- pilsenite (Bi4Te3) (space group R-3m): DFT-LDA unit cell volume (hexagonal axes) 690.9 Å³, number of formula units Z 3
- Mn$_{2}$AcLiH$_{8}$ (space group R$\bar{3}$, #148): r²SCAN unit cell volume (hexagonal axes, 36 atoms) 350.6 Å³
- WHfO$_{5}$ (space group I4mm, #107): GGA-PBEsol unit cell volume 264.8 Å³, number of atoms in the cell 14
- Ga$_{7}$AgGd$_{8}$O$_{24}$ (space group P2$_{1}$/c, #14): r²SCAN unit cell volume (Z = 2) 919.2 Å³, volume per atom 11.49 Å³
- NiAuIn4 (space group P4/mmm): GGA-PBEsol unit cell volume (Z = 1) 126.8 Å³
- ordered Ba$_{1.5}$Sr$_{1.5}$PbO (space group P$\bar{4}$m2, #115): SevenNet-0 (machine-learned potential) unit cell volume (10 atoms) 315.8 Å³
- AlTi$_{4}$N$_{3}$ MAX phase: MACE-MPA-0 (machine-learned potential) unit cell volume (16 atoms) 181.1 Å³, volume per atom 11.32 Å³
- RhH2 (space group P63mc): r²SCAN unit cell volume (Z = 2) 41.40 Å³